First-principles data

Crystal & Space group & Theory & Result \\
\hline
In3Ga2BP6 & P3m1 & SG4 & volume of the unit cell 253.3 Å³; number of atoms in the cell 12; volume per atom 21.11 Å³ \\
YBiCo2Se5 & P4/nmm & r²SCAN+rVV10 & conventional cell volume (Z = 2) 403.9 Å³ \\
LaLuO3 (lanthanum lutetium oxide) & P63/mmc & SevenNet-l3i5 (machine-learned potential) & volume of the conventional unit cell 162.1 Å³; number of atoms in the cell 10 \\
chalcopyrite CuInSe2 & I-42d & r²SCAN0 & volume of the unit cell 389.3 Å³; number of formula units Z 4; volume per atom 24.33 Å³ \\
CaZn3O4 & P-43m & PET-OMAD-S (machine-learned potential) & cell volume 103.4 Å³; number of atoms in the cell 8; volume per atom 12.92 Å³ \\
In6AlSb3As4 & R3m & r²SCAN & unit cell volume (hexagonal axes, 42 atoms) 1032 Å³ \\
LiFe(SO4)F (lithium iron fluorosulphate) & C2/m & r²SCAN+U & unit cell volume (32 atoms) 359.4 Å³ \\
BaBi2PdO5 & P4/mbm & HSE06 & volume of the conventional unit cell 269.2 Å³; number of atoms in the cell 18; volume per atom 14.95 Å³ \\
InAlN2 & Cm & r²SCAN & unit cell volume (16 atoms) 205.2 Å³; volume per atom 12.83 Å³ \\
Mg3CuO4 & Pm-3m & mBEEF & cell volume 73.89 Å³; number of formula units Z 1 \\
SnPbSi2O8 & C2/m & r²SCAN+rVV10 & unit-cell volume (24 atoms) 244.8 Å³; volume per atom 10.20 Å³ \\
MnRhPtAl & F-43m & r²SCAN & volume of the conventional unit cell 225.2 Å³; number of atoms in the cell 16 \\
GeTcO3 & R-3 & r²SCAN & unit cell volume (hexagonal axes) 430.8 Å³; number of atoms in the cell 30 \\
Nb7Ni6 & R-3m & PBEsol & volume of the conventional unit cell (hexagonal axes, Z = 3) 548.0 Å³ \\
Cs2AgSb & Cmcm & LAK & unit cell volume 715.5 Å³; number of formula units Z 4 \\
Sc2RuAgC & P4/mmm & SevenNet-0 (machine-learned potential) & unit cell volume 81.95 Å³; number of formula units Z 1; volume per atom 16.39 Å³ \\
SrCdSiSe4 & Ama2 & HSE06 & conventional cell volume (28 atoms) 780.6 Å³ \\
PbSnS2 & C2/m & r²SCAN & cell volume V 409.7 Å³; number of atoms in the cell 16 \\
BeAl2C2 & P63/mmc & r²SCAN & cell volume V (Z = 2) 101.3 Å³ \\
MoW2Al & Imm2 & r²SCAN & unit cell volume (8 atoms) 124.2 Å³; volume per atom 15.52 Å³ \\
beta-BaCu4S3 & - & r²SCAN & unit cell volume (Z = 4) 574.4 Å³ \\
Mg4HgPbSe4Te2 & Cm & r²SCAN & unit cell volume (Z = 2) 735.9 Å³ \\
Cu2SbPS6 & Cm & MACE-MPA-0 (machine-learned potential) & unit-cell volume 492.7 Å³; number of formula units Z 2 \\
WCrB6 & R3m & r²SCAN & unit cell volume (hexagonal axes, 24 atoms) 206.9 Å³ \\